With PET-OMat-S+D3(BJ) (machine-learned potential), we obtain for InGa$_{3}$Te$_{4}$ [P3m1] a unit cell volume of 248.6 Å³, a number of atoms in the cell of 8 and a volume per atom of 31.07 Å³.

Calculations on wurtzite AlP [P63mc] with GFN1-xTB (tight binding) yield a unit cell volume of 86.01 Å³ and a number of formula units Z of 2.

With DFT (r2SCAN), we obtain for GaHf$_{2}$(CN$_{2}$)N$_{3}$ [P-6m2] a unit cell volume (9 atoms) of 108.3 Å³.

Calculations on CeIr3Si2 [Imma] with DFT (r2SCAN) yield a unit cell volume (Z = 4) of 392.2 Å³.

With PBE+D3(BJ), we obtain for HfZrVSe6 [P3m1] a unit cell volume of 201.7 Å³ and a number of formula units Z of 1.

Calculations on TiMo [Pm-3m] with DFT (PBEsol) yield a unit cell volume of 30.55 Å³ and a number of formula units Z of 1.

Calculations on Pb$_{3}$Se$_{2}$Te [C2/c] with DFT (PBEsol) yield a unit cell volume of 717.9 Å³ and a number of formula units Z of 4.

Calculations on PbSnO$_{2}$Se [I4mm] with DFT (PBEsol) yield a unit cell volume of 174.8 Å³, a number of formula units Z of 2 and a volume per atom of 17.48 Å³.

Calculations on AgRhS$_{2}$ [R-3m] with hybrid DFT (HSE06) yield a unit cell volume (hexagonal axes, Z = 3) of 232.1 Å³.

With vdW-DF-cx, we obtain for KCN [Pmmn] a unit cell volume of 136.3 Å³ and a number of atoms in the cell of 6.

Calculations on Ag$_{2}$Ti$_{3}$TeP$_{6}$O$_{24}$ [R3] with DFT (r2SCAN) yield a unit cell volume (hexagonal axes, Z = 3) of 1416 Å³.

Calculations on Co$_{6}$PtGe$_{4}$ [P3m1] with HSE12 (remark: doubtful) yield a unit cell volume (11 atoms) of 153.4 Å³ and a volume per atom of 13.94 Å³.